Simulation summary

Formula	Symmetry	Case	Method	Remark	Result
orthorhombic InAgF<sub>5</sub>	Immm	-	HSE06 hybrid DFT	-	calculated bandgap energy 2.7 eV
hexagonal B<sub>13</sub>C<sub>3</sub>N<sub>12</sub>	P-6	-	HSE06 hybrid DFT	-	calculated bandgap energy 1.0 eV
chantalite (CaAl<sub>2</sub>SiO<sub>8</sub>H<sub>4</sub>)	-	-	r2SCAN meta-GGA	-	formation enthalpy -2.5 eV/atom
Li2ZnSi	P63/mmc	(0001) surface, 4.1 Å film	GGA-PBEsol	-	VBM depth below vacuum 2.0 eV
tetragonal Be<sub>3</sub>Os	I4/mmm	-	r2SCAN meta-GGA	-	mean Bader charge on osmium atoms -4.67 e; mean Bader charge on beryllium atoms 1.56 e
tetragonal Al<sub>12</sub>GaZn<sub>3</sub>	P4/mmm	-	r2SCAN meta-GGA	-	density of electronic states at ε<sub>F</sub> 0.34 per eV per atom
C15H15Cl2N5OPd	P-1	-	r²SCAN+rVV10	-	energy above hull (E<sub>hull</sub>) 260 meV/atom; cohesive energy per atom 4.85 eV/atom; density ρ 1.84 g/cm^3
SrRh2Al2	P4/nmm	-	r2SCAN meta-GGA	-	L* value 81; CIE a* 1; color parameter b* 2; metric chroma C*<sub>ab</sub> 2
Mn2Au	I4/mmm	(001) surface, ending in Mn over Au	r2SCAN meta-GGA	-	magnetic moment within the atomic spheres of the uppermost Mn atoms 4.27 μB
MgNb5Sb2	P-4m2	-	r²SCAN+rVV10	-	volume 19 Å³ per atom
orthorhombic EuI<sub>2</sub> (europous iodide)	Pnma	-	r²SCAN+rVV10	-	second-order elastic constant C<sub>44</sub> 7.3 GPa; second-order elastic constant C<sub>55</sub> 10.4 GPa; second-order elastic constant C<sub>66</sub> 13.9 GPa
BaYZn2Ge2	P-3m1	-	r2SCAN meta-GGA	-	ε<sub>2</sub> at 3 eV excluding the intraband (Drude) term 10; ε<sub>2</sub> at 5 eV excluding the intraband (Drude) term 8.9
amorphous Nb<sub>2</sub>O<sub>5</sub>-TiO<sub>2</sub> (34.2 mol% Nb<sub>2</sub>O<sub>5</sub>, balance TiO<sub>2</sub>)	-	-	r²SCAN+rVV10	a learned potential made the glass	density ρ 4.252 g/cm^3; tensile modulus 91.670 GPa; mean coordination of the cations 5.590; bond length (mean) 1.945 angstrom; energy of formation ΔE<sub>f</sub> -3.044 eV/atom
FeB-type titanium monosilicide	Pnma	sheared by +4.5% between the [001] and [010] axes	r2SCAN meta-GGA	-	average DOS within approximately ±0.2 eV of the Fermi level 0.284 states/eV per atom; elastic strain energy 9.335 meV/atom; shear stress τ 4.468 GPa
AuCrSe2	R-3m	-	r²SCAN and PBEsol+U	-	strongest IR peak position 279 cm-1; integrated molar absorption coefficient of the strongest IR band 276 km/mol; total IR intensity 307 km/mol; maximum polar-mode LO frequency ω<sub>LO</sub> 311 cm-1
rhombohedral SnMg	R-3m	-	r2SCAN meta-GGA	-	volume-specific absorption cross-section σ<sub>abs</sub>/V of a small sphere in H₂O (400–700 nm) 8.0 μm²/μm³; volume-specific absorption cross-section σ<sub>abs</sub>/V of a small sphere in H₂O (700–1350 nm) 2.4 μm²/μm³